crystal; space group; theory; cell volume [Å³]; number of formula units Z
Cr8P8RbSr5; Amm2, no. 38; r²SCAN+rVV10; 981.6; 2